Formula & Space group & Functional & Cv (T = 50 K) [J/(mol K)] & Cv (T = 100 K) [J/(mol K)] & Cv (T = 200 K) [J/(mol K)] & Cv (T = 298 K) [J/(mol K)] & Cv (T = 600 K) [J/(mol K)] & Cv (T = 1000 K) [J/(mol K)] \\
\hline
La2Pd2AsPO2 & P4mm & r²SCAN & 58.4 & 114.4 & 164.8 & 181.6 & 194.4 & 197.6 \\
CaMg2Sb2 & P-3m1 & r2SCAN+rVV10 & 39.5 & 81.5 & 110.0 & 118.0 & 123.0 & 124.0 \\
CrS2 & R3m & r2SCAN+rVV10 & 6.9 & 25.2 & 52.5 & 63.0 & 71.7 & 73.8 \\
CrRh2Te4 & C2/m & r²SCAN & 63.7 & 126.7 & 160.3 & 168.0 & 172.9 & 174.3 \\
pyrochlore Cd2Ru2O7 & - & r²SCAN & 42 & 99 & 177 & 217 & 256 & 267 \\
Sr5O(PO4)3 & P63/m & r²SCAN & 86 & 195 & 311 & 376 & 466 & 500 \\
CuAu-I-type GaSb0.5As0.5 & - & r2SCAN+rVV10 & 15.8 & 31.8 & 43.8 & 47.0 & 49.2 & 49.6 \\
Rb2MnSe2 & Ibam & r2SCAN+rVV10 & 65.0 & 99.5 & 117.0 & 121.0 & 124.0 & 124.5 \\